First-principles data

Compound  Space group  Case  Method  Remark  Result
MgLa3O  Pm-3m  -  vdW-DF3-opt2  without LO-TO splitting  highest zone-center phonon 336 cm-1
low quartz (silica)  -  S-Hf pair (S_O–Hf_Si)  DFT-HSE06  some electrons of Hf_Si–S_O(-2) may be the host's own; the host may rearrange around Hf_Si–S_O(-2); shallow levels aren't counted  lowest stable charge -2 e
RuSiAsP  Pnma  -  DFT-r2SCAN  -  volume 16 Å³/atom
orthorhombic ZrSc2N  Immm  -  DFT-PBEsol  -  lowest optical phonon at the zone centre (negative if imaginary) 165.8 cm⁻¹